DFT results

Formula; Space group; Functional; Result
CoNiV2Sb4; P-3m1; PBEsol; "unit cell volume (Z = 1) 142.2 Å³; volume per atom 17.78 Å³"
Hf3Al; P63/mmc; r2SCAN+rVV10; unit cell volume (Z = 2) 160.6 Å³
Al3Ga5P2Sb6; Pm; PET-OMat-S (machine-learned potential); "unit cell volume 443.1 Å³; number of atoms in the cell 16; volume per atom 27.69 Å³"
Y6P3Se2S; C2/m; r2SCAN; unit cell volume (24 atoms) 552.5 Å³
Sr3CaZn4O8; Pm; rigid-ion Morse (force field); "unit cell volume 215.7 Å³; number of formula units Z 1; volume per atom 13.48 Å³"
Mg4In2SbAs; P4/mmm; revPBE; "unit cell volume 190.6 Å³; number of formula units Z 1"
2H-niobium diselenide; P6_3/mmc; SCAN+rVV10; "unit cell volume 134.6 Å³; number of formula units Z 2"
Ra3YbNb2O9; P-3m1; r2SCAN; "unit cell volume 227.1 Å³; number of formula units Z 1"
ErHfN2; I41/amd; r2SCAN; "unit cell volume 201.4 Å³; number of formula units Z 4; volume per atom 12.59 Å³"
SrCaSnO4; Pmc21; PBEsol+D3; unit cell volume (14 atoms) 193.1 Å³
HfWO5; Pmm2; PBEsol; "unit cell volume 196.4 Å³; number of formula units Z 2"
alpha-cristobalite-like carbon dioxide; -; PBE; "unit cell volume (12 atoms) 93.98 Å³; volume per atom 7.831 Å³"